{"compound": "NiAs-type TiS", "experimental value": "density = 4.46 g/cm³ (hexagonal, theoretical density)", "method": "DFT-r2SCAN", "calculated density [g/cm3]": 4.48, "E_hull (compound itself excluded from the hull) [meV per atom]": 65, "cohesive energy (E_coh) [eV atom⁻¹]": 5.40, "D(E_F) [per eV per atom]": 0.71}
{"compound": "ordered Mg0.5Zn0.5S", "space_group": "P-4m2", "method": "r2SCAN+rVV10", "calculated density [g/cm3]": 3.06, "E_hull (compound itself excluded from the hull) [meV per atom]": 44, "cohesive energy (E_coh) [eV atom⁻¹]": 3.70}
{"compound": "Fe1 Pd1 Si2 Y1", "space_group": "I-4m2", "method": "DFT-r2SCAN", "calculated density [g/cm3]": 6.25}
{"compound": "La2 O2 Pb1", "space_group": "I4/mmm", "method": "DFT-r2SCAN", "calculated density [g/cm3]": 7.06, "E_hull (compound itself excluded from the hull) [meV per atom]": -48, "cohesive energy (E_coh) [eV atom⁻¹]": 6.03, "D(E_F) [per eV per atom]": 0.29}
{"compound": "O5 Sn1 Sr2 Zn1", "space_group": "Cmc21", "method": "DFT-r2SCAN", "calculated density [g/cm3]": 5.91}
{"compound": "a-La31.1Ba7.4Hf2.5O59", "method": "r2SCAN+rVV10", "remark": "a learned potential made the glass", "mass density (ρ) [g/cm3]": 6.19}
{"compound": "a-Si27.8Y11.4O37.1N23.7", "method": "r2SCAN+rVV10", "remark": "a learned potential made the glass", "mass density (ρ) [g/cm3]": 3.552, "Young's modulus [GPa]": 123.879, "⟨CN_cation⟩": 4.689, "bond length (mean) [Å]": 1.948, "energy of formation from the elements [eV atom⁻¹]": -2.439}
{"compound": "Sc2CHF", "space_group": "P-3m1", "method": "r2SCAN+rVV10", "calculated density [g/cm3]": 3.57, "E_hull (compound itself excluded from the hull) [meV per atom]": 1, "cohesive energy (E_coh) [eV atom⁻¹]": 5.62}
{"compound": "Ag2 Hg2 Nb3 O10 Sr2", "space_group": "Cmmm", "method": "r2SCAN+rVV10", "calculated density [g/cm3]": 7.01, "E_hull (compound itself excluded from the hull) [meV per atom]": 83, "cohesive energy (E_coh) [eV atom⁻¹]": 5.57, "D(E_F) [per eV per atom]": 0.06}
{"compound": "HfCrB4", "space_group": "P6/mmm", "method": "DFT-r2SCAN", "calculated density [g/cm3]": 8.54, "E_hull (compound itself excluded from the hull) [meV per atom]": 34, "cohesive energy (E_coh) [eV atom⁻¹]": 6.44, "D(E_F) [per eV per atom]": 0.21}
{"compound": "amorphous 82SiO2·6La2O3·8.7MgO·3.3K2O", "method": "r2SCAN+rVV10", "remark": "a learned potential made the glass", "mass density (ρ) [g/cm3]": 2.90}
{"compound": "C1 Ge2", "space_group": "I41/amd", "method": "DFT-r2SCAN", "calculated density [g/cm3]": 5.713, "avg. NN distance r_NN [Å]": 2.055, "unit-cell parameter a [Å]": 3.482, "unit-cell parameter c [Å]": 15.08, "average distance from the C site to its 4 nearest neighbors [Å]": 2.055}
{"compound": "A15 Mo3Ir", "method": "DFT-r2SCAN", "calculated density [g/cm3]": 13.01, "E_hull (compound itself excluded from the hull) [meV per atom]": 75, "cohesive energy (E_coh) [eV atom⁻¹]": 6.10, "D(E_F) [per eV per atom]": 1.10}
{"compound": "a-Ge22.7Ti7.3Si3.3O66.7", "method": "r2SCAN+rVV10", "remark": "a learned potential made the glass", "mass density (ρ) [g/cm3]": 3.443, "Young's modulus [GPa]": 51.927, "⟨CN_cation⟩": 4.205, "bond length (mean) [Å]": 1.759, "energy of formation from the elements [eV atom⁻¹]": -2.169}
{"compound": "Ge1 Ta3", "space_group": "Pnma", "experimental value": "Ge1 Ta3 (Fe3P type, I-4): density = 14.83 g/cm³ (X-ray density, X-ray powder diffraction)", "method": "DFT-r2SCAN", "calculated density [g/cm3]": 14.76, "E_hull (compound itself excluded from the hull) [meV per atom]": 88, "cohesive energy (E_coh) [eV atom⁻¹]": 7.18, "D(E_F) [per eV per atom]": 0.49}
{"compound": "amorphous cobalt-niobium alloy (88 at.% Co and 12 at.% Nb)", "method": "DFT-r2SCAN", "remark": "a learned potential made the glass", "mass density (ρ) [g/cm3]": 8.903, "average atomic coordination": 12.595, "bond length (mean) [Å]": 2.560, "energy of formation from the elements [eV atom⁻¹]": 0.090}
{"compound": "As2 O6 Pb1", "space_group": "P-31m", "experimental value": "density = 6.42 g/cm³ (288 K, specific gravity 15/15 C, crystalline salt), a = 4.87, c = 5.49 Å (PbSb2O6 type)", "method": "DFT-HSE06", "calculated density [g/cm3]": 6.576, "avg. NN distance r_NN [Å]": 1.915, "unit-cell parameter a [Å]": 4.881, "unit-cell parameter c [Å]": 5.544, "average distance from the As site to its 6 nearest neighbors [Å]": 1.835}
{"compound": "Mo2Zn", "space_group": "P21/m", "method": "DFT-r2SCAN", "calculated density [g/cm3]": 9.42, "E_hull (compound itself excluded from the hull) [meV per atom]": 86, "cohesive energy (E_coh) [eV atom⁻¹]": 4.19, "D(E_F) [per eV per atom]": 0.46}
{"compound": "MgTi5N6", "space_group": "C2/m", "method": "DFT-PBEsol", "calculated density [g/cm3]": 5.16, "E_hull (compound itself excluded from the hull) [meV per atom]": -7, "D(E_F) [per eV per atom]": 0.33}
{"compound": "a-Hf29.5Sr9.8O44.3N16.4", "method": "r2SCAN+rVV10", "remark": "a learned potential made the glass", "mass density (ρ) [g/cm3]": 8.198, "Young's modulus [GPa]": 109.865, "⟨CN_cation⟩": 5.961, "bond length (mean) [Å]": 2.246, "energy of formation from the elements [eV atom⁻¹]": -3.062}
{"compound": "La1 Ru1 Si2", "space_group": "P21/m", "method": "DFT-r2SCAN", "calculated density [g/cm3]": 6.42, "E_hull (compound itself excluded from the hull) [meV per atom]": -25, "cohesive energy (E_coh) [eV atom⁻¹]": 5.77, "D(E_F) [per eV per atom]": 0.42}
{"compound": "Ba2 Pt1 Zn1", "space_group": "R3m", "method": "DFT-r2SCAN", "calculated density [g/cm3]": 5.88, "cohesive energy (E_coh) [eV atom⁻¹]": 3.42}
{"compound": "Fe3Al2", "space_group": "Fdd2", "method": "DFT-r2SCAN", "calculated density [g/cm3]": 5.82, "E_hull (compound itself excluded from the hull) [meV per atom]": 82, "cohesive energy (E_coh) [eV atom⁻¹]": 4.39, "D(E_F) [per eV per atom]": 0.49}
{"compound": "O4 Se1 Sn2", "space_group": "P2", "method": "r2SCAN+rVV10", "calculated density [g/cm3]": 5.89, "E_hull (compound itself excluded from the hull) [meV per atom]": 96, "cohesive energy (E_coh) [eV atom⁻¹]": 4.58}